Simulation summary

Mo4Sc2Fe2NiMg3O16 in P2/m by r2SCAN+U => magnetic moment 8.00 μB/formula unit
CoFe2Hf6N6 in Fmmm by HSE06 (remark: another spin order may be lower) => net magnetic moment 4.17 μB/formula unit
MnSr3O5 in P4/mmm by r2SCAN+U => net magnetic moment per formula unit 0.00 μB
HfCrSbO6 in P42nm by r2SCAN+U => magnetic moment 0.00 μB/formula unit
AlNa4Ge in P4/nmm by PBEsol => net moment 0.00 μB per formula unit
NiCeAs in P-6m2 by r2SCAN => magnetic moment 1.0 μB/formula unit
Rh8Fe2ZrHfMg4 in I4/mmm by PBEsol (remark: another spin order may be lower) => net magnetic moment 8.55 μB per formula unit
Sr3Co2IrO9 in C2 by r2SCAN+U => net moment 0.00 μB per formula unit
InFeSc2 in P4/mmm by r2SCAN => magnetic moment per formula unit 0.00 μB
Co7Ir3 in P3m1 by r2SCAN+rVV10 (remark: another spin order may be lower) => total magnetic moment per formula unit 13.78 μB
AlFeRuCr in F-43m by PBEsol (remark: another spin order may be lower) => total spin moment 0.97 μB per formula unit
NbLaBa2O6 in P21/c by r2SCAN => magnetic moment per formula unit 0.00 μB
clinopyroxene CaZnGe2O6 in C2/c by r2SCAN => net moment 0.00 μB per formula unit
Y6N5 in C2/m by r2SCAN => net magnetic moment 0.00 μB/formula unit
GaPtCoU2 in Pmc21 by PBEsol+SOC => net magnetic moment 0.35 μB/formula unit
AlNi4 in P4/mmm by r2SCAN+rVV10 => net moment 1.70 μB/formula unit